{"formula": "cubic SrSe(100)/cubic GaSb(100)", "xc": "r²SCAN+rVV10", "work of separation (WoS) [J/m^2]": 0.617, "shortest nearest-neighbour distance across the interface [Å]": 2.65, "interface dipole potential [eV]": -1.44}
{"formula": "tetragonal Sn(100)/tetragonal Mo3B2(100)", "xc": "r²SCAN+rVV10", "work of separation (WoS) [J/m^2]": 3.38, "shortest nearest-neighbour distance across the interface [Å]": 2.70, "V_CPD [eV]": 0.310}
{"formula": "P-4m2 CdZnTe2(100) [zincblende (110)] on Immm Sr2PdO3(001)", "xc": "r²SCAN+rVV10", "work of separation (WoS) [J/m^2]": 0.412, "shortest nearest-neighbour distance across the interface [Å]": 2.27, "interface dipole potential [eV]": 1.87}
{"formula": "R-3m GeSb2Te4(0001) on Cmcm Ta3N5(001)", "xc": "r²SCAN+rVV10", "work of separation (WoS) [J/m^2]": 0.598, "shortest nearest-neighbour distance across the interface [Å]": 2.95, "interface dipole potential [eV]": -0.349}
{"formula": "cubic YMg(100)/tetragonal ZnGa2S4(100)", "xc": "r²SCAN+rVV10", "remark": "this method failed a lab check: work of separation", "work of separation (WoS) [J/m^2]": 3.16}
{"formula": "tetragonal Nb4O5(100)/orthorhombic Si2N2O(110)", "xc": "r²SCAN+rVV10", "remark": "this method failed a lab check: work of separation", "work of separation (WoS) [J/m^2]": 2.94}
{"formula": "fcc Pt(110)/tetragonal Ag2BaGeS4(100)", "xc": "r²SCAN+rVV10", "remark": "this method failed a lab check: work of separation", "work of separation (WoS) [J/m^2]": 1.71}
{"formula": "tetragonal Sn(110)/orthorhombic TiGe2(111), coincidence cell 2", "xc": "r²SCAN+rVV10", "work of separation (WoS) [J/m^2]": 1.39, "shortest nearest-neighbour distance across the interface [Å]": 2.72, "V_CPD [eV]": 0.0111}
{"formula": "F-43m BP(110) on Fdd2 Ba3P4(100)", "xc": "r²SCAN+rVV10", "work of separation (WoS) [J/m^2]": 1.11, "shortest nearest-neighbour distance across the interface [Å]": 2.00, "interface dipole potential [eV]": 2.26}
{"formula": "tetragonal YSi2(001)/C15 YNi2(100)", "xc": "r²SCAN+rVV10", "work of separation (WoS) [J/m^2]": 3.59, "shortest nearest-neighbour distance across the interface [Å]": 2.17, "V_CPD [eV]": 0.545}
{"formula": "perovskite YScO3(100)/tetragonal AgGaS2(110)", "xc": "r²SCAN+rVV10", "work of separation (WoS) [J/m^2]": 1.18, "shortest nearest-neighbour distance across the interface [Å]": 1.87, "interface dipole potential [eV]": -1.33}
{"formula": "rhombohedral NiS(10-11)/orthorhombic AlTaO4(010)", "xc": "r²SCAN+rVV10", "remark": "this method failed a lab check: work of separation", "work of separation (WoS) [J/m^2]": 0.368}
{"formula": "P-3m1 Ta2C(0001) on P63/mmc Tb(0001)", "xc": "r²SCAN+rVV10", "work of separation (WoS) [J/m^2]": 3.41, "shortest nearest-neighbour distance across the interface [Å]": 3.01, "V_CPD [eV]": 1.69}
{"formula": "monoclinic CuAl(10-1)/hexagonal Zr3Al3C5(0001)", "xc": "r²SCAN+rVV10", "work of separation (WoS) [J/m^2]": 2.31, "shortest nearest-neighbour distance across the interface [Å]": 2.20, "V_CPD [eV]": 1.52}
{"formula": "Fd-3m ZnAl2S4(100) on Ia-3 Sc2O3(100)", "xc": "r²SCAN+rVV10", "work of separation (WoS) [J/m^2]": 1.82, "shortest nearest-neighbour distance across the interface [Å]": 1.79, "interface dipole potential [eV]": 1.52}
{"formula": "MAX-phase V2GaC(10-10)/cubic SrSe(100)", "xc": "r²SCAN+rVV10", "remark": "this method failed a lab check: work of separation", "work of separation (WoS) [J/m^2]": 0.70}
{"formula": "thortveitite-type In2Si2O7(110)/trigonal MgBr2(0001)", "xc": "r²SCAN+rVV10", "work of separation (WoS) [J/m^2]": 0.295, "shortest nearest-neighbour distance across the interface [Å]": 3.06, "interface dipole potential [eV]": 0.621}
{"formula": "P-3m1 Hf2N2S(0001) on P63/mmc MoTe2(0001)", "xc": "r²SCAN+rVV10", "work of separation (WoS) [J/m^2]": 0.574, "shortest nearest-neighbour distance across the interface [Å]": 3.24, "interface dipole potential [eV]": 0.839}
{"formula": "hexagonal Pd2Si(0001)/fluorite-type NiSi2(111)", "xc": "r²SCAN+rVV10", "work of separation (WoS) [J/m^2]": 2.94, "shortest nearest-neighbour distance across the interface [Å]": 2.26, "V_CPD [eV]": 0.0304}
{"formula": "orthorhombic BiTi8O7(010)/δ-ZnCl2(100)", "xc": "r²SCAN+rVV10", "remark": "this method failed a lab check: work of separation", "work of separation (WoS) [J/m^2]": 0.998}
{"formula": "orthorhombic MoO3(100)/cubic SrF2(111)", "xc": "r²SCAN+rVV10", "work of separation (WoS) [J/m^2]": 0.27, "shortest nearest-neighbour distance across the interface [Å]": 2.75, "interface dipole potential [eV]": -0.08}
{"formula": "P63/mmc InSe(0001) on I4/mmm K2HgO2(110)", "xc": "r²SCAN+rVV10", "work of separation (WoS) [J/m^2]": 0.25, "shortest nearest-neighbour distance across the interface [Å]": 3.34, "interface dipole potential [eV]": 0.36}
{"formula": "orthorhombic InS(010)/tetragonal Cs2HgO2(101)", "xc": "r²SCAN+rVV10", "work of separation (WoS) [J/m^2]": 0.28, "shortest nearest-neighbour distance across the interface [Å]": 3.58, "interface dipole potential [eV]": 2.21}
{"formula": "Tl(0001) on TiAl-ended Ti3AlN(001) (antiperovskite structure)", "xc": "r²SCAN+rVV10", "interfacial cleavage energy [J/m^2]": 1.57, "work of adhesion W_ad (at most 2γ_metal) [J/m^2]": 0.94, "equilibrium wetting angle θ_eq [°]": 0, "metal–substrate distance [Å]": 2.41}
{"formula": "fcc Al(111)/orthorhombic BaAg2(011)", "xc": "r²SCAN+rVV10", "work of separation (WoS) [J/m^2]": 1.37, "shortest nearest-neighbour distance across the interface [Å]": 2.61, "V_CPD [eV]": 1.87}
{"formula": "Pnma SrH2(001) on P-3m1 ZrSe2(0001)", "xc": "r²SCAN+rVV10", "work of separation (WoS) [J/m^2]": 0.46, "shortest nearest-neighbour distance across the interface [Å]": 3.14, "interface dipole potential [eV]": -0.71}
{"formula": "hexagonal Pd2Si(0001)/tetragonal GeO2(110)", "xc": "r²SCAN+rVV10", "remark": "this method failed a lab check: work of separation", "work of separation (WoS) [J/m^2]": 1.33}
{"formula": "cubic Ag3PO4(100)/cubic BaSnO3(100), coincidence cell 2", "xc": "r²SCAN+rVV10", "work of separation (WoS) [J/m^2]": 1.54, "shortest nearest-neighbour distance across the interface [Å]": 2.11, "interface dipole potential [eV]": 0.707}
{"formula": "P6/mmm YSi2(10-11) on C2/c SnNb2O6(100)", "xc": "r²SCAN+rVV10", "remark": "this method failed a lab check: work of separation", "work of separation (WoS) [J/m^2]": 0.39}
{"formula": "tetragonal WSi2(001)/hexagonal Ru(0001)", "xc": "r²SCAN+rVV10", "work of separation (WoS) [J/m^2]": 4.89, "shortest nearest-neighbour distance across the interface [Å]": 2.29, "V_CPD [eV]": -0.557}
{"formula": "cubic Nb3Pt(111)/rhombohedral Ca2AsI(0001)", "xc": "r²SCAN+rVV10", "remark": "this method failed a lab check: work of separation", "work of separation (WoS) [J/m^2]": 0.880}
{"formula": "P63/mmc NiSb(10-11) on Fm-3m KF(100)", "xc": "r²SCAN+rVV10", "remark": "this method failed a lab check: work of separation", "work of separation (WoS) [J/m^2]": 0.62}